Calculated properties

| Crystal | Case | Method | Remark | Result |
|---|---|---|---|---|
| amorphous Hf33.33O66.67 (at.%) | osmium at the hafnium position, arithmetic mean over sites | HSE06 hybrid DFT | this method failed its lab check; a learned potential made the glass | defect U_eff, charge state +1 1.09 eV; defect U_eff, charge state 0 0.77 eV; defect U_eff, charge state -1 0.51 eV |
| amorphous Al25Hf12.5O62.5 (at.%) | oxygen self-interstitial, arithmetic mean over sites | HSE06 hybrid DFT | this method failed its lab check; a learned potential made the glass; only 3 of 6 sites gave a value | defect U_eff, charge state 0 1.01 eV |